Simulation summary

Formula; Symmetry; Theory; Result
Y2BeO4; Pnma, #62; r²SCAN; "unit cell volume (Z = 4) 363.4 Å³; volume per atom 12.98 Å³"
Mg4Zn2S4TeSe; Cm, #8; LDA; "unit cell volume 555.6 Å³; number of formula units Z 2"
OsTeS; P213, #198; PBE; "unit cell volume 224.8 Å³; number of atoms in the cell 12"
Ge3Si4C3; R3m, #160; r²SCAN; "unit cell volume (hexagonal axes, Z = 3) 449.7 Å³; volume per atom 14.99 Å³"
Sn4Pb; P-3m1, #164; r²SCAN; unit cell volume (Z = 1) 140.7 Å³
NiRhO3; R-3, #148; r²SCAN+U; unit cell volume (hexagonal axes, 30 atoms) 303.3 Å³
LaZnSi; I41md; r²SCAN; unit cell volume (Z = 4) 269.3 Å³
Sr2HfNbO6; P4/mmm, #123; PBE; "unit cell volume (10 atoms) 137.9 Å³; volume per atom 13.79 Å³"
Be2Sn2P3Sb; C2; PET-OMAD-S (machine-learned potential); unit cell volume (16 atoms) 339.5 Å³
Fe4Si; I4/m; r²SCAN; "unit cell volume 115.9 Å³; number of formula units Z 2; volume per atom 11.59 Å³"
Cd2Zn2Se3Te; Cm, #8; HSEsol; "unit cell volume 422.9 Å³; number of formula units Z 2"
Yb6Ni3Al7O24; I41/a; r²SCAN+U; "unit cell volume 1715 Å³; number of atoms in the cell 160"